First-principles data

| crystal | symmetry | system | theory | result |
|---|---|---|---|---|
| A15 Nb3Sn | Pm-3n | +2% [111] uniaxial strain | PBEsol | min. optical phonon freq. at Γ (imag. as negative) 89.06 cm^-1 |
| ZnWO4 | I41/a | - | HSE06 | min. optical phonon freq. at Γ (imag. as negative) -71.02 cm^-1 |
| Cd3Mg2SeTe4 | I-4m2 | - | PBEsol | min. optical phonon freq. at Γ (imag. as negative) 29.89 cm^-1 |
| Rb2AgInI4 | P2/m | - | PBEsol | min. optical phonon freq. at Γ (imag. as negative) -34.03 cm^-1; ε∞ (isotropic average) 4.447; n_avg (long-wavelength limit, mean over directions) 2.109 |
| NiIn3 | P42/mnm | - | SevenNet-0 (machine-learned potential) | min. optical phonon freq. at Γ (imag. as negative) 15.75 cm^-1 |
| Sc2O2S | P-3m1 | -1.5% [0001] uniaxial strain | r²SCAN | min. optical phonon freq. at Γ (imag. as negative) 201.1 cm^-1; average lattice thermal conductivity at 300 K 16.42 W/(m K); lattice thermal conductivity perpendicular to the c axis at 300 K 17.97 W/(m K); c-axis component of the lattice thermal conductivity tensor at 300 K 13.31 W/(m K); orientation-averaged phonon thermal conductivity at 300 K for isotopically pure material 16.57 W/(m K) |
| V2Os | P-3m1 | - | r²SCAN | min. optical phonon freq. at Γ (imag. as negative) 164.5 cm^-1 |
| SiGe | P63mc | +0.5% biaxial strain in the (10-10) plane | HSE06 | min. optical phonon freq. at Γ (imag. as negative) 68.36 cm^-1 |
| KLiZnO2 | P3m1 | - | PBEsol | min. optical phonon freq. at Γ (imag. as negative) 115.6 cm^-1; ε∞ (isotropic average) 3.703; average lattice thermal conductivity at 300 K 6.183 W/(m K); lattice thermal conductivity perpendicular to the c axis at 300 K 7.304 W/(m K); c-axis component of the lattice thermal conductivity tensor at 300 K 3.941 W/(m K); orientation-averaged phonon thermal conductivity at 300 K for isotopically pure material 6.286 W/(m K) |
| CaMn3O6 | R3 | - | HSE06 | min. optical phonon freq. at Γ (imag. as negative) 169.8 cm^-1 |
| ScAgF4 | P4/mmm | - | r²SCAN | min. optical phonon freq. at Γ (imag. as negative) 88.01 cm^-1; ε∞ (isotropic average) 2.872; n_avg (long-wavelength limit, mean over directions) 1.695; ne − no 0.012 |
| InPS2Se2 | C2 | - | r²SCAN | min. optical phonon freq. at Γ (imag. as negative) 52.88 cm^-1; ε∞ (isotropic average) 5.684; n_avg (long-wavelength limit, mean over directions) 2.384 |
| Ca4N2ClI | R-3m | -2.4% biaxial strain parallel to (11-20) | r²SCAN | min. optical phonon freq. at Γ (imag. as negative) 70.76 cm^-1 |
| Ag2Ga2SSe3 | C2 | - | SevenNet-0 (machine-learned potential) | min. optical phonon freq. at Γ (imag. as negative) 32.25 cm^-1 |
| CdZn4Se4Te | R3m | at 1.5 GPa | CHGNet 0.3.0 (machine-learned potential) | min. optical phonon freq. at Γ (imag. as negative) 18.43 cm^-1 |
| GePTe3 | R-3 | +3% biaxial strain parallel to (0001) | rVV10 | min. optical phonon freq. at Γ (imag. as negative) 38.43 cm^-1 |
| MgHg5Se4Te2 | P3m1 | -2% biaxial strain parallel to (0001) | r²SCAN | min. optical phonon freq. at Γ (imag. as negative) 13.31 cm^-1 |
| Sr2ZnO2Br2 | C2/m | +1% biaxial strain parallel to (100) | PBEsol | min. optical phonon freq. at Γ (imag. as negative) 58.21 cm^-1; ε∞ (isotropic average) 3.857; n_avg (long-wavelength limit, mean over directions) 1.964 |
| ordered AlP0.8As0.2 | I-4m2 | pressurized to 4 GPa | r²SCAN | min. optical phonon freq. at Γ (imag. as negative) 92.16 cm^-1; average lattice thermal conductivity at 300 K 54.79 W/(m K); lattice thermal conductivity perpendicular to the c axis at 300 K 64.12 W/(m K); orientation-averaged phonon thermal conductivity at 300 K for isotopically pure material 54.79 W/(m K) |
| SrZnC2O6 | R-3 | - | PBEsol | min. optical phonon freq. at Γ (imag. as negative) 79.66 cm^-1; ε∞ (isotropic average) 3.045; n_avg (long-wavelength limit, mean over directions) 1.745; ne − no -0.217 |
| W2Ni | Cmmm | - | HSE06 | min. optical phonon freq. at Γ (imag. as negative) 104.4 cm^-1 |
| ordered In0.5Al0.5S | Cm | - | rVV10 | min. optical phonon freq. at Γ (imag. as negative) 29.98 cm^-1 |
| NbMo3 | Fm-3m | - | r²SCAN | min. optical phonon freq. at Γ (imag. as negative) 217.3 cm^-1 |
| LaScCu2Ga2 | P-3m1 | pressurized to 3 GPa | PET-OMAD-S (machine-learned potential) | min. optical phonon freq. at Γ (imag. as negative) 77.00 cm^-1 |
| Pd4NiAgIn6 | I4/mmm | - | PBEsol | min. optical phonon freq. at Γ (imag. as negative) 32.42 cm^-1 |
| Sr3PbSe4 | Pmmm | - | PET-OMat-S (machine-learned potential) | min. optical phonon freq. at Γ (imag. as negative) 14.78 cm^-1 |
| Ca2Mg3Pd | R-3m | - | SevenNet-l3i5 (machine-learned potential) | min. optical phonon freq. at Γ (imag. as negative) 28.29 cm^-1 |
| VTaNbC3 | P4mm | - | PET-OMat-S (machine-learned potential) | min. optical phonon freq. at Γ (imag. as negative) 84.29 cm^-1 |
| Co2PdAl3 | P4/mmm | - | MACE-MPA-0 (machine-learned potential) | min. optical phonon freq. at Γ (imag. as negative) 99.45 cm^-1 |
| Zr2Pt2GaSb | I-42d | pressurized to 2 GPa | PBEsol | min. optical phonon freq. at Γ (imag. as negative) 99.24 cm^-1 |
| LuTi3N4 | P63/mmc | - | MACE-MPA-0 (machine-learned potential) | min. optical phonon freq. at Γ (imag. as negative) 67.33 cm^-1 |
| rock-salt GaTe | Fm-3m | +0.75% biaxial strain parallel to (001) | optPBE-vdW | min. optical phonon freq. at Γ (imag. as negative) 53.83 cm^-1 |